First-principles data

Formula, Space group, Method, Result
CdZn₃S₄, "P3m1, No. 156", DFT-LDA, cell volume 162.1 Å³; number of formula units Z 1
Co2Ni3Si10, Immm, GGA-PBEsol, cell volume 380.5 Å³; number of formula units Z 2
CdPbBr₆, "R3̄, No. 148", optB88-vdW, cell volume (hexagonal axes) 743.4 Å³; number of formula units Z 3; volume per atom 30.97 Å³
Ag₂ZnSiTe₄, "I4̄2m, No. 121", HSE06+D3, cell volume (16 atoms) 456.2 Å³; volume per atom 28.51 Å³
InB₃Sb₄, "R3m, No. 160", PET-OMat-S (machine-learned potential), "cell volume (hexagonal axes, 24 atoms) 532.3 Å³"
SrC₃, "Immm, No. 71", r2SCAN+rVV10, cell volume 220.5 Å³; number of atoms in the cell 16
Zr2N2O, Cc, GGA-PBEsol, cell volume 253.9 Å³; number of atoms in the cell 20
Ni₂Ga₂Ge, "P3̄m1, No. 164", r²SCAN, cell volume (10 atoms) 137.5 Å³